Computed values

Within r2SCAN+U+rVV10, CdMn2Cl6 (space group #162) (remark: the magnetic order is undecided) is found to have a net magnetic moment μ of 0.0 Bohr magnetons per atom.
Within r²SCAN, Ti3NbFe (space group #12) is found to have an elastic constant C44 of 51.7 GPa, an elastic constant C55 of 53.4 GPa, an elastic constant C66 of 29.8 GPa, an elastic constant C15 of -2.7 GPa, an elastic constant C25 of -1.9 GPa and an elastic constant C35 of 12.8 GPa.
La5Si3 (space group #140) was studied in r²SCAN, where its net magnetic moment μ equals 0.0 Bohr magnetons per atom.
Mg2IrAl3 (space group #194) was studied in r²SCAN, where its product of resistivity and electron mean free path along the least favourable axis equals 17.7 ×10⁻¹⁶ Ω m².
Within r²SCAN, a neutral missing oxygen atom in double perovskite Ba2YIrO6 is found to have a change in net magnetic moment per vacancy of 0.00 Bohr magnetons.
FeAu7 (space group Fm-3m) was studied in r²SCAN, where its highest magnetic moment on any atom equals 3.25 Bohr magnetons, its magnetic polarization J equals 0.00 T, its spin polarization ratio at the Fermi energy (absolute value) equals 0.00 % and its energy of the lowest non-ferromagnetic order relative to the ferromagnetic state equals -19 meV per magnetic atom.
Ti2TeS2 (space group #11) was studied in r²SCAN, where its 450 nm reflectance equals 37 %, its 550 nm reflectance equals 36 %, its 633 nm reflectance equals 35 % and its 650 nm reflectance equals 37 %.
A substitutional hafnium impurity at the germanium site next to a substitutional phosphorus impurity at the germanium site in hexagonal GeO2 was studied in HSE (remark: the host may rearrange around Hf_Ge–P_Ge(-1)), where its (+/−) transition level above the valence band equals 5.12 eV and its (+/−) transition level below the conduction band equals 0.35 eV.
Within r²SCAN, TiPt12Zn3 (space group #123) is found to have a formation energy of -0.5 eV atom⁻¹.
MgPd4Au (space group #65) was studied in r²SCAN, where its electric field gradient V_zz at Mg equals -0.25 ×10²¹ V/m², its η_Q(Mg) equals 0.52, its Mg quadrupolar coupling magnitude equals 1.20 MHz and its position of the highest-frequency peak in the magnesium NQR spectrum equals 0.343 MHz.
SrN2O6(100) (Pa-3) contacted by Ir3Si(001) (I4/mcm) was studied in r2SCAN+rVV10 with HSE06 band edges (remark: this method failed a lab check: a barrier's change between two metals on one substrate), where its n-type SBH equals 1.42 eV and its p-type SBH equals 4.36 eV.
Within r2SCAN+rVV10, La4RuSe2S (space group #10) is found to have a real permittivity ε′ at 633 nm of 6.7 and an ε″(633 nm) of 7.9.
ScAlF6 (space group #148) was studied in r2SCAN shifted to the HSE06 gap, where its direct absorption edge (α = 1 μm⁻¹) equals 9.42 eV, its calculated absorption edge offset above E_g equals 0.01 eV, its direct absorption edge (α = 10 μm⁻¹) equals 9.49 eV, its α at 589 nm (direct transitions only) equals 0.00 per μm and its ideal PCE at 0.5 μm absorber thickness (direct transitions only) equals 0.0 %.
Within r²SCAN, Zr5Ru4In (space group #123) is found to have a shear modulus of 68.8 GPa, a Young's modulus E of 180 GPa, a Poisson's ratio ν of 0.30, a density ρ of 8.84 g/cm3, a modulus of hydrostatic compression of 149 GPa and an elastic anisotropy (universal index) of 0.72.
Within r²SCAN, Sr3In2(PO4)4 (space group #14) is found to have a shear modulus of 36.5 GPa, a Young's modulus E of 86.2 GPa, a Poisson's ratio ν of 0.18, a density ρ of 4.28 g/cm3, a modulus of hydrostatic compression of 37.2 GPa and an elastic anisotropy (universal index) of 1.8.
Within r2SCAN+D3(BJ), BaPtO3 (space group C2/m) is found to have a mean electronic dielectric constant ε_∞ of 4.755 and a n_∞ (orientational average) of 2.181.